Computed values

Compound; Symmetry; Theory; Cell volume [Å³]; Number of formula units Z; Volume per atom [Å³]
CsAg3S2; C2/m; DFT-PBEsol; 555.1; 4; 23.13